DFT results

Q: What does PBEsol give for Mn₂FePtNi₂ (space group No. 156)?
A: The cell volume V is 73.15 Å³ and the number of formula units Z is 1.

Task: estimate the PBE+D3(BJ) result for Nb₄S₇Se (space group No. 8).
Answer: unit cell volume 457.5 Å³ and number of formula units Z 2

Q: What does r2SCAN give for Co₂PdGa₃ (space group No. 123)?
A: The cell volume (Z = 1) is 75.78 Å³.

Q: What does r2SCAN-L give for BaAg₂SnSi (space group No. 107)?
A: The unit cell volume is 245.2 Å³ and the number of atoms in the cell is 10.

Q: What does PBE give for Li₂Co₃NbO₈ (space group No. 166)?
A: The volume of the unit cell (hexagonal axes) is 413.7 Å³, the number of formula units Z is 3 and the volume per atom is 9.851 Å³.

Q: What does MACE-MPA-0 (machine-learned potential) give for smithsonite (zinc(II) carbonate)?
A: The volume of the conventional unit cell (hexagonal axes, 30 atoms) is 296.2 Å³.

Q: What does r2SCAN give for La₄PdO₈ (space group No. 65)?
A: The unit cell volume is 372.1 Å³, the number of atoms in the cell is 26 and the volume per atom is 14.31 Å³.

Task: estimate the PBEsol result for ScTiCu₄ (space group No. 123).
Answer: cell volume V (Z = 1) 82.64 Å³

Task: estimate the PET-MAD-S 1.6 (machine-learned potential) result for Ba₂Sr₃SnS₆ (space group No. 5).
Answer: conventional cell volume (Z = 2) 698.0 Å³

Task: estimate the PET-OMat-S (machine-learned potential) result for dimagnesium silicate (space group No. 227).
Answer: cell volume (Z = 8) 541.7 Å³

Q: What does r2SCAN+SOC give for rock-salt tantalum monocarbide (space group No. 225)?
A: The unit-cell volume (Z = 4) is 88.74 Å³.

Task: estimate the r2SCAN+D3(BJ) result for Hf₂Zr₂SeS₃Te₄ (space group No. 8).
Answer: unit-cell volume 642.6 Å³, number of formula units Z 2 and volume per atom 26.78 Å³

Q: What does r2SCAN give for Fe2Ni3 (space group C2/m)?
A: The cell volume (10 atoms) is 110.8 Å³.

Task: estimate the r2SCAN result for AlSi (space group No. 11).
Answer: volume of the unit cell (Z = 2) 65.17 Å³

Q: What does PET-MAD-S 1.6 (machine-learned potential) give for Al4P3As (space group P-4m2)?
A: The cell volume (8 atoms) is 168.8 Å³.

Task: estimate the r2SCAN+rVV10 result for C₁₃H₉N₃O₆S₄ (space group No. 2).
Answer: unit cell volume (70 atoms) 798.7 Å³ and volume per atom 11.41 Å³

Task: estimate the MACE-MPA-0 (machine-learned potential) result for CsKAg₂O₄ (space group No. 5).
Answer: unit cell volume 388.9 Å³ and number of atoms in the cell 16

Task: estimate the HSE06+D3(BJ) result for TiZr₃SSe₇ (space group No. 156).
Answer: unit cell volume (12 atoms) 272.2 Å³

Task: estimate the PBEsol result for YAg (space group Pm-3m).
Answer: unit cell volume 46.00 Å³ and number of atoms in the cell 2

Task: estimate the r2SCAN result for HfPtHg (space group No. 11).
Answer: cell volume V 112.5 Å³ and number of formula units Z 2

Q: What does PBE give for RbICl (space group C2/m)?
A: The volume of the unit cell is 2342 Å³ and the number of formula units Z is 12.

Task: estimate the PET-MAD-S 1.6 (machine-learned potential) result for In₄Al₂N₅Sb (space group No. 156).
Answer: unit cell volume 194.9 Å³ and number of atoms in the cell 12

Q: What does r2SCAN give for NaAg3O2 (space group Ibam)?
A: The cell volume V (24 atoms) is 380.4 Å³.

Task: estimate the rVV10 result for Ge2As2Te5 (space group P3m1).
Answer: volume of the unit cell 526.1 Å³ and number of atoms in the cell 18